First-principles data

Crystal & Symmetry & Method & Result \\
\hline
AgIr$_{4}$Sc$_{5}$ & No. 123 & r²SCAN & mean net atomic charge of Sc from Bader analysis 1.62 e; mean net atomic charge of Ir from Bader analysis -1.74 e; mean net atomic charge of Ag from Bader analysis -1.12 e \\
CoIr$_{3}$Ru & No. 12 & r²SCAN & mean net atomic charge of Co from Bader analysis 0.44 e; mean net atomic charge of Ru from Bader analysis 0.27 e; mean net atomic charge of Ir from Bader analysis -0.23 e \\
Be$_{2}$F$_{8}$InK & No. 12 & r²SCAN & mean net atomic charge of K from Bader analysis 0.93 e; mean net atomic charge of Be from Bader analysis 1.78 e; mean net atomic charge of In from Bader analysis 2.25 e; mean net atomic charge of F from Bader analysis -0.84 e \\
Fe$_{3}$MnZr$_{2}$ & No. 166 & r²SCAN & mean net atomic charge of Zr from Bader analysis 1.28 e; mean net atomic charge of Mn from Bader analysis -0.41 e; mean net atomic charge of Fe from Bader analysis -0.72 e \\
LuRbTe$_{4}$ & No. 125 & r2SCAN+rVV10 & mean net atomic charge of Rb from Bader analysis 0.79 e; mean net atomic charge of Lu from Bader analysis 1.78 e; mean net atomic charge of Te from Bader analysis -0.64 e \\
Cu2SnF8 & C2/m & r2SCAN+U & mean net atomic charge of Cu from Bader analysis 1.48 e; mean net atomic charge of Sn from Bader analysis 2.87 e; mean net atomic charge of F from Bader analysis -0.73 e \\
Pd$_{2}$O$_{3}$ (palladium(III) oxide) & No. 12 & r²SCAN & mean net atomic charge of Pd from Bader analysis 1.26 e; mean net atomic charge of O from Bader analysis -0.84 e \\
PTaV & No. 62 & r²SCAN & mean net atomic charge of Ta from Bader analysis 1.01 e; mean net atomic charge of V from Bader analysis 0.79 e; mean net atomic charge of P from Bader analysis -1.80 e \\
Mg8Ir2Pt & Immm & r²SCAN & mean net atomic charge of Mg from Bader analysis 1.52 e; mean net atomic charge of Ir from Bader analysis -4.19 e; mean net atomic charge of Pt from Bader analysis -3.77 e \\
CuFrS$_{3}$U & No. 63 & r2SCAN+rVV10 & mean net atomic charge of Fr from Bader analysis 0.82 e; mean net atomic charge of Cu from Bader analysis 0.46 e; mean net atomic charge of U from Bader analysis 2.05 e; mean net atomic charge of S from Bader analysis -1.11 e \\
Ca$_{3}$Ni$_{8}$Pt & No. 166 & r²SCAN & mean net atomic charge of Ca from Bader analysis 1.32 e; mean net atomic charge of Ni from Bader analysis -0.33 e; mean net atomic charge of Pt from Bader analysis -1.30 e \\
BaLaN$_{4}$Tc & No. 11 & r²SCAN & mean net atomic charge of Ba from Bader analysis 1.53 e; mean net atomic charge of La from Bader analysis 1.96 e; mean net atomic charge of Tc from Bader analysis 1.88 e; mean net atomic charge of N from Bader analysis -1.34 e \\
alpha-iron tetraphosphide & No. 14 & r²SCAN & mean net atomic charge of Fe from Bader analysis 0.38 e; mean net atomic charge of P from Bader analysis -0.09 e \\
thiospinel magnesium thiochromite & - & r²SCAN & mean net atomic charge of Mg from Bader analysis 1.67 e; mean net atomic charge of Cr from Bader analysis 1.44 e; mean net atomic charge of S from Bader analysis -1.14 e \\
Fe$_{2}$O$_{8}$Sr$_{3}$Y & No. 8 & r2SCAN+U & mean net atomic charge of Sr from Bader analysis 1.59 e; mean net atomic charge of Y from Bader analysis 2.19 e; mean net atomic charge of Fe from Bader analysis 1.91 e; mean net atomic charge of O from Bader analysis -1.35 e \\
Ga$_{2}$Pt$_{3}$Sb & No. 63 & r²SCAN & mean net atomic charge of Pt from Bader analysis -0.79 e; mean net atomic charge of Ga from Bader analysis 0.80 e; mean net atomic charge of Sb from Bader analysis 0.78 e \\
Se$_{8}$TiV$_{3}$ & No. 166 & r2SCAN+rVV10 & mean net atomic charge of Ti from Bader analysis 1.66 e; mean net atomic charge of V from Bader analysis 1.40 e; mean net atomic charge of Se from Bader analysis -0.73 e \\
C$_{12}$H$_{13}$O$_{9}$Rb & No. 2 & r2SCAN+rVV10 & mean net atomic charge of Rb from Bader analysis 0.92 e; mean net atomic charge of H from Bader analysis 0.28 e; mean net atomic charge of C from Bader analysis 0.57 e; mean net atomic charge of O from Bader analysis -1.26 e \\
KYVBr6 & P-31c & r2SCAN+U+rVV10 & mean net atomic charge of K from Bader analysis 0.86 e; mean net atomic charge of Y from Bader analysis 2.10 e; mean net atomic charge of V from Bader analysis 1.36 e; mean net atomic charge of Br from Bader analysis -0.72 e \\
Sr3Pt3Cu & C2/m & r²SCAN & mean net atomic charge of Sr from Bader analysis 1.37 e; mean net atomic charge of Pt from Bader analysis -1.32 e; mean net atomic charge of Cu from Bader analysis -0.15 e \\
F$_{6}$KMoRb$_{2}$ & No. 225 & r2SCAN+U & mean net atomic charge of Rb from Bader analysis 0.92 e; mean net atomic charge of K from Bader analysis 0.88 e; mean net atomic charge of Mo from Bader analysis 2.14 e; mean net atomic charge of F from Bader analysis -0.81 e \\
CaLa$_{4}$Mg$_{5}$ & No. 123 & r²SCAN & mean net atomic charge of Ca from Bader analysis 1.20 e; mean net atomic charge of La from Bader analysis 0.64 e; mean net atomic charge of Mg from Bader analysis -0.75 e \\
NZP-type O$_{24}$P$_{6}$SrZr$_{4}$ & - & r²SCAN & mean net atomic charge of Sr from Bader analysis 1.74 e; mean net atomic charge of Zr from Bader analysis 2.82 e; mean net atomic charge of P from Bader analysis 3.91 e; mean net atomic charge of O from Bader analysis -1.52 e \\
As$_{4}$Co$_{4}$Hf$_{3}$ & No. 6 & r²SCAN & mean net atomic charge of Hf from Bader analysis 1.64 e; mean net atomic charge of Co from Bader analysis -0.23 e; mean net atomic charge of As from Bader analysis -1.00 e \\
Bi$_{2}$CaO$_{10}$P$_{2}$ & No. 43 & r²SCAN & mean net atomic charge of Ca from Bader analysis 1.68 e; mean net atomic charge of Bi from Bader analysis 2.09 e; mean net atomic charge of P from Bader analysis 3.87 e; mean net atomic charge of O from Bader analysis -1.36 e \\
Ga$_{3}$NiTi$_{2}$ & No. 25 & r²SCAN & mean net atomic charge of Ti from Bader analysis 1.23 e; mean net atomic charge of Ni from Bader analysis -0.75 e; mean net atomic charge of Ga from Bader analysis -0.57 e \\
Ca$_{2}$Fe$_{12}$P$_{7}$ & No. 6 & r²SCAN & mean net atomic charge of Ca from Bader analysis 1.33 e; mean net atomic charge of Fe from Bader analysis 0.43 e; mean net atomic charge of P from Bader analysis -1.12 e \\
C$_{30}$H$_{30}$N$_{4}$O$_{8}$ & No. 2 & r2SCAN+rVV10 & mean net atomic charge of C from Bader analysis 0.36 e; mean net atomic charge of H from Bader analysis 0.15 e; mean net atomic charge of O from Bader analysis -1.23 e; mean net atomic charge of N from Bader analysis -1.31 e \\
Ge$_{3}$Li$_{2}$MnO$_{8}$ & No. 166 & r2SCAN+U & mean net atomic charge of Li from Bader analysis 0.91 e; mean net atomic charge of Mn from Bader analysis 1.53 e; mean net atomic charge of Ge from Bader analysis 2.49 e; mean net atomic charge of O from Bader analysis -1.35 e \\
AsRuV & No. 62 & r²SCAN & mean net atomic charge of V from Bader analysis 1.14 e; mean net atomic charge of Ru from Bader analysis -0.54 e; mean net atomic charge of As from Bader analysis -0.60 e \\
Cu$_{6}$MgSr$_{2}$Zn & No. 12 & r²SCAN & mean net atomic charge of Sr from Bader analysis 1.37 e; mean net atomic charge of Mg from Bader analysis 1.32 e; mean net atomic charge of Cu from Bader analysis -0.65 e; mean net atomic charge of Zn from Bader analysis -0.19 e \\
Rb$_{2}$Se$_{6}$U$_{2}$V & No. 12 & r2SCAN+rVV10 & mean net atomic charge of Rb from Bader analysis 0.81 e; mean net atomic charge of U from Bader analysis 1.93 e; mean net atomic charge of V from Bader analysis 1.30 e; mean net atomic charge of Se from Bader analysis -1.13 e \\